Computed values

compound; space group; functional; result
monoclinic ZnBeTe2; #8; hybrid DFT (HSE06); "ion-clamped dielectric constant 7.00; real part of the refractive index 2.65; birefringence δ 0.040; sub-gap reflectivity R 0.204; electronic contribution to the polarizability 16.0 Å³ per formula unit"
Mn11Pd21; P4/mmm; DFT (r2SCAN); "rms vibrational amplitude of manganese along a single axis at T = 298 K 0.081 Å; rms vibrational amplitude of palladium along a single axis at T = 298 K 0.077 Å"
tetragonal CrPd2Ag; #123; DFT (r2SCAN); "Im ε_inter at ħω = 0.5 eV 85; Im ε_inter at ħω = 0.75 eV 43; Im ε_inter at ħω = 1 eV 24; Im ε_inter at ħω = 1.25 eV 23; Im ε_inter at ħω = 1.5 eV 20; Im ε_inter at ħω = 2 eV 14"
rhombohedral PbSnTe2(10-17); #166; r2SCAN+rVV10; surface formation energy 0.38 J m-2
KNiUS4; P21/m; DFT (r2SCAN); "size of the spin moment per nickel atom with spin-orbit interaction included 0.92 Bohr magnetons; size of the spin moment per uranium atom with spin-orbit interaction included 1.43 Bohr magnetons"
ZnCd4S2Te3; R3m; DFT (PBEsol); volume 28.9 Å³/atom
Cd2MnNpO6; R-3; hybrid DFT (HSE06); "magnitude of the largest Mn magnetic moment within atomic spheres 4.14 Bohr magnetons; magnitude of the largest Np magnetic moment within atomic spheres 1.31 Bohr magnetons"
Ca3Pd2; Immm; AM05; enthalpy of formation -0.50 eV/atom